Computed values

crystal  symmetry  case  method  remark  result
RbYRuH6  F-43m  -  MACE-MPA-0 (machine-learned potential)  -  minimum optical phonon frequency ω_min at the Γ point (imaginary modes negative) 96.06 cm-1
NaCuAsO4  P2_1/c  -  r²SCAN  -  stiffness matrix element C11 110 GPa; stiffness matrix element C12 50.0 GPa; stiffness matrix element C13 44.8 GPa; stiffness matrix element C22 187 GPa; stiffness matrix element C23 92.6 GPa; stiffness matrix element C33 171 GPa
CrRh2Zn  Fm-3m  -  r²SCAN  -  unscreened intraband plasma energy 2.54 eV; localized surface plasmon resonance quality factor −ε1/ε2 at 633 nm 0.06; opaque-surface solar absorptance α_sol 38 %; T_lum (film thickness 10 nm) 14 %; mean imaginary dielectric constant ε₂ due to interband transitions at wavelengths of 800 to 2500 nm 50
Rb2PH  Pnma  -  r2SCAN+rVV10  -  average volume per atom 33.2 A^3/atom
Cd5SeS4  R3m  -  r2SCAN+rVV10  -  heat of formation -0.77 eV per atom
FrRbNa2OBr2  I4mm  -  GGA-PBEsol  -  heat of formation -1.51 eV per atom
(11-20) La2FeAlO6 surface  R-3  top layer O, then O and O, from the bulk band edges  r2SCAN+U  -  VBM depth below vacuum 6.23 eV
SrAs2O6  P-31m  C_O defect, in the growth limit that most favours this defect  r2SCAN with HSE06 band edges  further charges may be stable  formation energy E_f of the defect with charge +1 for a Fermi level at the top of the valence band 2.73 eV; formation energy E_f of the defect with charge 0 for a Fermi level at the top of the valence band 5.67 eV
GeSb2Te4  R3m  Sn_Sb defect, 3a position (0, 0, 0.57), optimal growth conditions for forming this defect  r2SCAN+rVV10 with HSE06 band edges  -  formation energy E_f of the defect with charge 0 for a Fermi level at the top of the valence band -0.09 eV; formation energy E_f of the defect with charge -1 for a Fermi level at the top of the valence band -0.09 eV
Sr6Y2Al4O15  C2  La on Sr's site, site 2b at 0 0.94 0.5  r2SCAN with HSE06 band edges  further charges may be stable  number of unpaired electrons (q = +1) 0.00; number of unpaired electrons (q = 0) 1
BaCa2PtO5  Immm  -  r2SCAN shifted to the HSE06 gap  -  long-wavelength refractive index 2.12; ε∞ 4.48; refractive index at 589 nm 2.20; optical anisotropy Δn in the long-wavelength limit 0.083; birefringence at 589 nm 0.092; threshold energy for direct absorption of 1 per micrometer 2.90 eV
Sr2BiFeO6  P2_1/c  -  r2SCAN+U  -  root-mean-square displacement of Sr along one axis at 298 K 0.086 Å; root-mean-square displacement of Bi along one axis at 298 K 0.056 Å; root-mean-square displacement of Fe along one axis at 298 K 0.065 Å; root-mean-square displacement of O along one axis at 298 K 0.092 Å
AlF3(01-12) [R-3c]/InGaZnO4(11-20) [R3m] heterostructure  -  -  r2SCAN+rVV10 with HSE06 band edges  -  valence band offset ΔEv (positive if lower in InGaZnO4) -4.06 eV; conduction band offset ΔEc (positive if lower in InGaZnO4) 3.70 eV
SrTe2F10  C2/c  -  r2SCAN+rVV10  -  band-gap shift per unit pressure -63.5 meV/GPa; calculated band gap volume deformation potential 2.37 eV; calculated logarithmic volume derivative of the minimum direct bandgap 2.24 eV; bulk modulus B 37.3 GPa
EuGe2-type BaSi2  -  -  r²SCAN  -  rms Fermi velocity 0.64 ×10⁶ m/s; ħω_ln 21 meV; Allen–Dynes root-mean-square phonon frequency ω2 27 meV; EPC constant λ × second moment of the phonon energy ⟨ω²⟩ 250 meV²; λ-weighted median phonon energy 23 meV; energy of the highest-frequency phonon mode 50 meV
Y3Rh4Sn4  Immm  -  r²SCAN  -  number of electrons in occupied 5p states per Sn atom 2.8; occupied Sn 5p band center relative to the Fermi level -3.05 eV
PbAt2  P6_3mc  -  r2SCAN+rVV10  -  energy separation between the two highest valence bands 0.43 eV
YPdZn  Cmcm  -  r²SCAN  -  mean Bader charge on yttrium atoms 1.65 e; mean Bader charge on palladium atoms -1.43 e; mean Bader charge on zinc atoms -0.21 e
Ta2S  Pbcm  for T = 300 K  r²SCAN  metallic, and in good metals electrons carry most of the heat; the lattice part leaves out scattering by electrons, so may be too high  lattice thermal conductivity along the a axis within a single 100 nm grain 4.8 W/(m K); lattice thermal conductivity κL of an individual 100 nm crystallite along the b axis 7.3 W/(m K); c-axis lattice thermal conductivity of a single 100 nm grain 2.6 W/(m K)
AgPd2AuF8  P-1  -  HSE  -  calculated band gap Eg 1.08 eV
Co9Ti3Si16B2O50  P-1  -  r2SCAN+U+rVV10  -  exfoliation energy per unit area 16.3 meV/Å²
Hg3CdS4  I-42m  Li_Cd defect, in the growth limit that most favours this defect  r2SCAN+rVV10 with HSE06 band edges  -  formation energy E_f of the defect with charge +1 for a Fermi level at the top of the valence band 0.52 eV; formation energy E_f of the defect with charge -1 for a Fermi level at the top of the valence band 0.89 eV
thorite (ThSiO4)  -  -  r²SCAN  -  298 K rms displacement ⟨u_c²⟩^(1/2) of thorium atoms 0.053 Å; Th RMS displacement ⊥ c at 298 K 0.063 Å; 298 K rms displacement ⟨u_c²⟩^(1/2) of silicon atoms 0.052 Å; Si RMS displacement ⊥ c at 298 K 0.067 Å; 298 K rms displacement ⟨u_c²⟩^(1/2) of oxygen atoms 0.071 Å; O RMS displacement ⊥ c at 298 K 0.089 Å
Tb2Al  Pnma  -  r²SCAN  4f moments left out  net spin moment 0.00 Bohr magnetons per atom